{"formula": "rock-salt YP", "sg": "Fm-3m, #225", "xc": "WC", "unit-cell volume (Z = 4) [Å³]": 176.0}
{"formula": "monoclinic ordered HfS0.2Se1.6Te0.2", "sg": "Cm, #8", "xc": "rVV10", "cell volume [Å³]": 786.5, "number of atoms in the cell": 30}
{"formula": "orthorhombic Bi5TiTb3", "sg": "Imm2, #44", "xc": "r²SCAN+rVV10", "cell volume [Å³]": 550.4, "number of formula units Z": 2, "volume per atom [Å³]": 30.58}
{"formula": "hexagonal WTaHfC", "sg": "P-6m2, #187", "xc": "r2SCAN meta-GGA", "cell volume (8 atoms) [Å³]": 121.9}
{"formula": "monoclinic AlCoAg2S4", "sg": "C2, #5", "xc": "DFT (PBEsol)", "unit cell volume (16 atoms) [Å³]": 317.3, "volume per atom [Å³]": 19.83}
{"formula": "orthorhombic CuKO2", "sg": "Cmcm, #63", "xc": "r²SCAN+rVV10", "conventional cell volume [Å³]": 268.2, "number of formula units Z": 4, "volume per atom [Å³]": 16.76}
{"formula": "tetragonal Cu5Ir3Ti8", "sg": "P4mm, #99", "xc": "HSE06 hybrid DFT", "conventional cell volume (16 atoms) [Å³]": 233.0}
{"formula": "beta-As2Te3", "xc": "r²SCAN+D4", "conventional cell volume (hexagonal axes) [Å³]": 428.0, "number of atoms in the cell": 15, "volume per atom [Å³]": 28.53}
{"formula": "Ba2Au4InSi3", "sg": "P-4m2", "xc": "LAK", "cell volume (10 atoms) [Å³]": 235.1}
{"formula": "orthorhombic WTiO5", "sg": "Amm2, #38", "xc": "r2SCAN meta-GGA", "conventional cell volume [Å³]": 182.0, "number of atoms in the cell": 14}
{"formula": "PtIn2", "sg": "Fm-3m", "xc": "r2SCAN meta-GGA", "cell volume V [Å³]": 262.7, "number of formula units Z": 4}
{"formula": "tetragonal Mo3Ta3N4", "sg": "P4mm, #99", "xc": "r²SCAN+rVV10", "unit cell volume [Å³]": 115.0, "number of atoms in the cell": 10}
{"formula": "orthorhombic MoTa", "sg": "Cmmm, #65", "xc": "r2SCAN meta-GGA", "unit cell volume (Z = 2) [Å³]": 66.72}
{"formula": "IrPdB", "sg": "P21/m", "xc": "r2SCAN meta-GGA", "cell volume V [Å³]": 75.24, "number of formula units Z": 2, "volume per atom [Å³]": 12.54}
{"formula": "orthorhombic Ti5ZrS8", "sg": "Cmmm, #65", "xc": "OFR2", "unit cell volume [Å³]": 470.3, "number of formula units Z": 2}
{"formula": "tetragonal Ga2ZnMgSr", "sg": "I-4m2, #119", "xc": "HISS", "conventional cell volume [Å³]": 222.7, "number of atoms in the cell": 10}
{"formula": "rhombohedral ZrCdAu6Se3S3", "sg": "R3, #146", "xc": "DFT (PBEsol)", "unit cell volume (hexagonal axes, 42 atoms) [Å³]": 967.1, "volume per atom [Å³]": 23.03}
{"formula": "hexagonal ordered Sc2In0.5Al0.5", "sg": "P-6m2, #187", "xc": "DFT (PBEsol)", "unit cell volume [Å³]": 129.0, "number of atoms in the cell": 6}
{"formula": "monoclinic GaTa4SiB4", "sg": "P2/c, #13", "xc": "r2SCAN meta-GGA", "volume of the unit cell [Å³]": 233.6, "number of atoms in the cell": 20}
{"formula": "orthorhombic Al2Te3", "sg": "Imm2, #44", "xc": "CHGNet 0.3.0 (machine-learned potential)", "unit-cell volume (10 atoms) [Å³]": 332.1}
{"formula": "HgScAlSe2Te2", "sg": "C2", "xc": "r2SCAN meta-GGA", "unit cell volume [Å³]": 441.1, "number of formula units Z": 2, "volume per atom [Å³]": 31.50}
{"formula": "rhombohedral ordered Sn0.2Ge0.2Si0.6", "sg": "R3m, #160", "xc": "r2SCAN meta-GGA", "volume of the conventional unit cell (hexagonal axes, 30 atoms) [Å³]": 701.1}
{"formula": "trigonal Al3Ga5InSb3As6", "sg": "P31m, #157", "xc": "PET-OMAD-S (machine-learned potential)", "unit cell volume [Å³]": 454.1, "number of atoms in the cell": 18}
{"formula": "tetragonal ordered Mg0.25Zn0.75Ni", "sg": "P4/mmm, #123", "xc": "r2SCAN meta-GGA", "unit cell volume [Å³]": 95.87, "number of atoms in the cell": 8, "volume per atom [Å³]": 11.98}